r2SCAN with HSE06 band edges gives PdIn on diamond(110) (remark: this method failed its lab check) an electron Schottky barrier of 4.00 eV and a hole Schottky barrier of 1.29 eV. r2SCAN with hybrid band edges predicts that an a-Sc0.9Lu0.1O1.5 gate dielectric on monolayer WS2 (remark: a learned potential made the glass; this method failed its lab check) has a conduction band discontinuity (Sc0.9Lu0.1O1.5 minus WS2) of 2.48 eV and a valence band discontinuity (barrier for holes from WS2 into Sc0.9Lu0.1O1.5) of 1.322 eV. r2SCAN with HSE06's shift predicts that amorphous 77.4TiO2-7.5Ta2O5-15.1TeO2 (mol%) (remark: a learned potential made the glass) has a computed band gap energy by the Tauc method of 3.860 eV and an index of refraction at 633 nm of 2.343. r2SCAN meta-GGA gives Zn4AuCu15 in No. 123 an absorption cross section per unit volume of a small sphere in water from 400 to 700 nm of 29 μm²/μm³ and an absorption cross section per unit volume of a small sphere in water from 700 to 1350 nm of 0.76 μm²/μm³. r2SCAN with HSE06 band edges gives an iron substitutional on indium (Fe_In) in indium sulphide in No. 141 (16h site at (0, 0.02, 0.67), under the most favorable growth conditions for the defect) a formation energy at the VBM for charge state +3 of 0.03 eV, a formation energy at the VBM for charge state +2 of 0.10 eV, a formation energy at the VBM for charge state +1 of 0.17 eV and a formation energy at the VBM for charge state 0 of 0.67 eV. r2SCAN meta-GGA gives MgPd7Te2 in I4/mmm a resistivity–mean free path product along the worst axis of 21.9 ×10⁻¹⁶ Ω m². r2SCAN meta-GGA gives Ni12DyB6 in No. 166 a CIELAB lightness L* of 79, a color coordinate a* of 0.00, a CIE 1976 b* coordinate of 7 and a CIE 1976 a,b chroma of 7. r2SCAN meta-GGA gives Ag2CrZr2S6 in P2/c a DOS at the Fermi level of 0.36 per eV per atom. PBEsol+D3(BJ) predicts that Rb2SCl6 in No. 225 (-0.5% uniaxial strain parallel to [111]) has a cell volume per atom of 25 Å³/atom. r2SCAN+U gives HfFeSbO6 in No. 102 a formation enthalpy of -2.4 eV per atom. r2SCAN with HSE06 band edges predicts that a niobium substitutional on titanium (Nb_Ti) in MgTi2O10P2 in No. 14 (remark: further charges may be stable) has a ZPL (h⁺ capture at q = 0) of 4.00 eV. r2SCAN meta-GGA predicts that ZnIrZrSc in No. 216 has a formation enthalpy of -0.7 eV per atom. HSE06 hybrid DFT gives Ca5P3 in No. 193 a computed band gap of 0.0 eV. r2SCAN meta-GGA predicts that Ni9MnTa2 in No. 123 has a tantalum 5d occupation number per atom of 4.1, a DOS-weighted average of E − E_F over occupied Ta 5d states of -4.13 eV, a manganese 3d occupation number per atom of 5.6, a DOS-weighted average of E − E_F over occupied Mn 3d states of -3.16 eV, a nickel 3d occupation number per atom of 8.8 and a DOS-weighted average of E − E_F over occupied Ni 3d states of -2.67 eV. r2SCAN meta-GGA gives Ba2HgO3 in R-3m a barium 5p occupation number per atom of 5.9, a centre of gravity of the occupied Ba 5p states with respect to the top of the valence band of -10.74 eV, a mercury 5d occupation number per atom of 9.6, a centre of gravity of the occupied Hg 5d states with respect to the top of the valence band of -6.58 eV, an oxygen 2p occupation number per atom of 5.3 and a centre of gravity of the occupied O 2p states with respect to the top of the valence band of -1.33 eV. vdW-DF3-opt2 gives Si3GeS4 in Cm a cell volume per atom of 22 Å³/atom.